Q: What does LDA give for In2NP (R3m)?
A: The unit cell volume (hexagonal axes, Z = 3) is 235.0 Å³.